First-principles data

MgCu<sub>4</sub>In (F-43m) was studied in PET-OMat-S (machine-learned potential), where its cell volume (Z = 4) equals 351.5 Å³ and its volume per atom equals 14.65 Å³.
Within DFT (PBEsol), MgBe<sub>3</sub>Se<sub>4</sub> (P-43m) is found to have a cell volume of 152.8 Å³ and a number of formula units Z of 1.
Within HSE06 hybrid DFT, ZnAlAsSe (R3m) is found to have a cell volume (hexagonal axes) of 276.1 Å³ and a number of formula units Z of 3.
Within r2SCAN meta-GGA, TaSi<sub>2</sub> (I4/mmm) is found to have a cell volume (6 atoms) of 86.94 Å³.
cubic Ba1 Hf2 O6 Sr1 (Fm-3m, no. 225) was studied in SevenNet-0 (machine-learned potential), where its cell volume equals 581.0 Å³, its number of formula units Z equals 4 and its volume per atom equals 14.52 Å³.
WSi<sub>2</sub>O<sub>6</sub> (Pbcn) was studied in r2SCAN+U, where its cell volume (Z = 4) equals 430.2 Å³ and its volume per atom equals 11.95 Å³.
Within DFT (PBE), ZrTiSi<sub>4</sub> (Amm2) is found to have a cell volume of 187.1 Å³ and a number of formula units Z of 2.
Zn7S5SeTe (R3m) was studied in DFT (PBEsol), where its cell volume (hexagonal axes, 42 atoms) equals 720.3 Å³.
Within vdW-DF2, FeB-type YPt (Pnma) is found to have a cell volume of 192.5 Å³ and a number of atoms in the cell of 8.
Cs4HfO4 (Ibam) was studied in r2SCAN+rVV10, where its cell volume equals 1013 Å³, its number of formula units Z equals 4 and its volume per atom equals 28.15 Å³.
TlSr(CO3)F (P-6m2) was studied in r2SCAN meta-GGA, where its cell volume (Z = 1) equals 115.4 Å³.
Within r2SCAN meta-GGA, CoSi<sub>3</sub>P<sub>3</sub> (P2<sub>1</sub>) is found to have a cell volume (Z = 4) of 429.8 Å³.
Within PET-OMat-S (machine-learned potential), Mg<sub>2</sub>Au<sub>2</sub>Ga (C2/m) is found to have a cell volume of 194.4 Å³ and a number of atoms in the cell of 10.
Within DFT (PBE), BaSrAgGe<sub>2</sub> (Cmcm) is found to have a cell volume of 587.8 Å³, a number of atoms in the cell of 20 and a volume per atom of 29.39 Å³.
Within r2SCAN meta-GGA, Fe<sub>3</sub>Sb (P6<sub>3</sub>/mmc) is found to have a cell volume of 114.9 Å³ and a number of formula units Z of 2.
Within r2SCAN meta-GGA, NaBSiS4 (I-4) is found to have a cell volume of 281.4 Å³ and a number of atoms in the cell of 14.
RePtS<sub>3</sub>Se (P3m1) was studied in r2SCAN+rVV10, where its cell volume equals 114.9 Å³ and its number of formula units Z equals 1.
BaCuGa (C2/m) was studied in r2SCAN meta-GGA, where its cell volume equals 322.0 Å³ and its number of formula units Z equals 4.
Within DFT-LDA, Cs<sub>2</sub>AgSbCl<sub>6</sub> double perovskite is found to have a cell volume (40 atoms) of 1120 Å³.
Within r2SCAN+rVV10, Cu<sub>2</sub>NiSn<sub>3</sub>S<sub>8</sub> (R-3m) is found to have a cell volume (hexagonal axes) of 814.0 Å³ and a number of formula units Z of 3.
Within PET-OMat-S (machine-learned potential), PdZn<sub>2</sub> (P-3m1) is found to have a cell volume (Z = 1) of 45.54 Å³.
Within HSE06 hybrid DFT, CrAsO<sub>4</sub> (I4<sub>1</sub>md) is found to have a cell volume (24 atoms) of 227.8 Å³.
K<sub>2</sub>SrV<sub>4</sub>O<sub>12</sub> (P4/nbm) was studied in r2SCAN+U, where its cell volume equals 635.0 Å³ and its number of formula units Z equals 2.
Within r2SCAN+rVV10, MgSc<sub>3</sub>O (Pm-3m) is found to have a cell volume of 89.20 Å³ and a number of formula units Z of 1.
Within DFT (PBEsol), InB<sub>3</sub>N<sub>4</sub> (Cm) is found to have a cell volume (Z = 2) of 137.7 Å³.
HfMoP<sub>2</sub> (Imm2) was studied in DFT (PBEsol), where its cell volume equals 125.4 Å³, its number of formula units Z equals 2 and its volume per atom equals 15.67 Å³.
YLuSi2O7 (C2) was studied in DFT (PBEsol), where its cell volume equals 279.7 Å³, its number of formula units Z equals 2 and its volume per atom equals 12.71 Å³.
BaZrIn<sub>6</sub> (P4/mmm) was studied in DFT (PBEsol), where its cell volume (8 atoms) equals 200.2 Å³.
Within r2SCAN meta-GGA, CuO (P4<sub>2</sub>/mmc) is found to have a cell volume of 43.04 Å³ and a number of formula units Z of 2.
Ta3V3FeIr (R3) was studied in DFT (PBEsol), where its cell volume (hexagonal axes) equals 349.0 Å³ and its number of atoms in the cell equals 24.
Li2CdBr4 (P-42m) was studied in r2SCAN+D3(BJ)-ATM, where its cell volume (Z = 1) equals 197.7 Å³.
Within r2SCAN meta-GGA, Nd4Rh4Ge3 (C2/c) is found to have a cell volume of 905.1 Å³ and a number of atoms in the cell of 44.